## monoclinic In₂Li₂SiSe₆ (space group Cc), substitutional Al impurity at the Si site (AlSi)
HSE results
transition level above valence band (+1/-1): 0.68 eV
transition level below conduction band (+1/-1): 1.77 eV

## trigonal TiGa₂F₆ (space group P3̄m1)
r²SCAN+U+rVV10 results
energy above hull: 181 meV/atom
density: 3.34 g/cm³

## Ca4GaP (space group P4/mmm)
r²SCAN results
states at the Fermi level per eV per atom of its element (Ca 3d): 0.21
states at the Fermi level per eV per atom of its element (Ga 4s): 0.016
states at the Fermi level per eV per atom of its element (Ga 4p): 0.82
states at the Fermi level per eV per atom of its element (P 3p): 0.016

## orthorhombic VB₄ (space group Pnnm)
r²SCAN results
volume: 7.8 Å³/atom

## Sr2Sc2O5 (space group C2/m)
r²SCAN shifted to the HSE06 gap results
onset of direct absorption at 1 per μm: 5.36 eV
computed onset above band gap: 0.10 eV
onset of direct absorption at 10 per μm: 5.71 eV
direct absorption at 589 nm: 0.00 per μm
efficiency of an ideal solar cell 0.5 μm thick by direct absorption: 0.0 %

## trigonal Ho₂O₂S (space group P3̄m1)
r²SCAN results
highest mode slope: 3.0 cm-1/GPa
highest mode Gruneisen parameter: 0.85
least Gruneisen parameter of modes from 50 cm-1: 0.78
bulk modulus: 134 GPa

## tetragonal NH₄InBr₄ (space group I4₁/a)
HSE results
computed least direct gap: 4.01 eV
computed band gap with spin-orbit coupling: 3.92 eV

## hexagonal NbTaSn₂S₄ (space group P6̄m2)
r²SCAN results
nearest neighbours (Nb–S): 2.47 Å
nearest neighbours (Ta–S): 2.47 Å
nearest neighbours (Sn–S): 2.79 Å

## K4CaU3O12 (space group Im-3m)
r²SCAN results
energy above hull: 0.0 meV/atom
cohesive energy: 5.86 eV/atom
density: 5.75 g/cm³
formation energy with spin-orbit coupling: -3.095 eV/atom

## rhombohedral Sn₂C₃ (space group R3m), external pressure of 2 GPa
WC results
density of states within about 0.2 eV of the Fermi level: 0.170 states/eV per atom

## rhombohedral CuKF₂ (space group R3̄m)
SevenNet-l3i5 (machine-learned potential) results
remark: without LO-TO splitting
highest zone-center phonon frequency: 584 cm-1

## orthorhombic Al₅N₂P₂As (space group Imm2)
optB88-vdW results
computed band gap: 1.25 eV

## hexagonal LiNa₂Sb (space group P6₃/mmc)
PET-OMat-S (machine-learned potential) results
volume: 26.2 Å³/atom

## tetragonal Co₂KAs₂ (space group I4/mmm)
r²SCAN results
interband ε2 (0.5 eV): 9.7
interband ε2 (0.75 eV): 10
interband ε2 (1 eV): 10
interband ε2 (1.25 eV): 10
interband ε2 (1.5 eV): 17
interband ε2 (2 eV): 14

## Ni₀.₇₅Mg₀.₂₅TiO₃ (space group R3̄), configurationally random alloy
r²SCAN+U results
density: 4.77 g/cm³
volume above Vegard's law: 0.0 %

## monoclinic NaSi (space group C2/c), substitutional Sb impurity at the Si site (SbSi), 8f (0.06, 0.2, 0.69), growth conditions giving the lowest defect formation energy
r²SCAN with HSE06 band edges results
formation energy with Fermi level at valence band top (charge +1): 0.83 eV
formation energy with Fermi level at valence band top (charge 0): 1.76 eV
formation energy with Fermi level at valence band top (charge -1): 3.22 eV

## triclinic MgAs₂F₁₂ (space group P1̄)
r²SCAN+rVV10 results
rms displacement at 298 K (Mg, a): 0.102 Å
rms displacement at 298 K (Mg, b): 0.094 Å
rms displacement at 298 K (Mg, c): 0.113 Å
rms displacement at 298 K (As, a): 0.101 Å
rms displacement at 298 K (As, b): 0.091 Å
rms displacement at 298 K (As, c): 0.105 Å

## cubic ZnCd₃S₄ (space group P4̄3m), substitutional Li impurity at the Cd site (LiCd)
r²SCAN with HSE06 band edges results
zero phonon line (electron capture at charge 0): 2.02 eV
relaxation energy (electron capture at charge 0): 0.62 eV
mean phonon energy (electron capture at charge 0): 22 meV
lower bound on the Huang Rhys factor (electron capture at charge 0): 27.5
classical barrier to nonradiative capture (electron capture at charge 0): 0.80 eV
emission peak if radiative (electron capture at charge 0): 1.40 eV

## orthorhombic CsPSSe₂ (space group Immm), under uniaxial strain of +1.6% in the [100] direction
PBEsol+D3(BJ) results
remark: doubtful: it relaxed to a cell whose proportions differ from the given one's by over 8%
volume: 28.1 Å³/atom

## tetragonal ZnTl₂F₄ (space group I4/mmm)
GGA-PBEsol results
mean electron effective mass: 0.46 m_e

## monoclinic HoNd₂Cs₃O₆ (space group C2/m)
r²SCAN results
formation energy: -2.80 eV/atom

## orthorhombic BeBa₂O₃ (space group Cmce)
r²SCAN results
distance to the next valence band: 0.00 eV

## cubic Rh₇Si (space group Fm3̄m)
r²SCAN results
formation energy: -0.21 eV/atom

## half-Heusler SnAlLi
r²SCAN results
energy above hull: 0.0 meV/atom
cohesive energy: 3.04 eV/atom
density: 3.85 g/cm³
formation energy with spin-orbit coupling: -0.233 eV/atom

## GaTi2SbO8 (space group P21/c)
r²SCANh results
computed least direct gap: 3.61 eV
computed band gap with spin-orbit coupling: 3.61 eV
density: 5.43 g/cm³
energy above competing phases: 32 meV/atom

## monoclinic PtCuSe₄ (space group P2/m)
r²SCAN results
interband ε2 (3 eV): 15
interband ε2 (5 eV): 5.3

## tetragonal GaCo₂Ti₃ (space group P4/mmm)
r²SCAN+SOC results
orbital moments (spins along c, Co): 0.041 μB
orbital moments (spins along a, Co): 0.042 μB

## non-crystalline In₀.₄₁Sn₀.₃₆Ga₀.₂₃O₁.₆₈
r²SCAN+rVV10 results
remark: a learned potential made the glass
mean Born charge (Ga): 3.02 e
mean Born charge (In): 3.34 e
mean Born charge (O): -2.08 e
mean Born charge (Sn): 4.00 e

## orthorhombic AlAuTe₂ (space group Ibam), Al self-interstitial (Alᵢ)
r²SCAN+rVV10 with HSE06 band edges results
remark: further charges may be stable
unpaired electrons (charge +3): 0.00
unpaired electrons (charge +2): 1
unpaired electrons (charge +1): 0.00

## CaRu(BO3)2 (space group R-3)
r²SCAN results
electron density of states mass: 7.2 m_e
effective density of conduction states at 300 K: 4.8e+20 per cm³
distance to the next conduction band of its spin: 0.08 eV
hole mass: 9.1 m_e
hole density of states mass: 11 m_e
effective density of valence states at 300 K: 8.5e+20 per cm³

## trigonal YCaCsCl₆ (space group P312)
r²SCAN+rVV10 results
distance to the next valence band: 0.00 eV

## rhombohedral NaInNbP₃O₁₂ (space group R3c)
r²SCAN results
computed band gap: 3.07 eV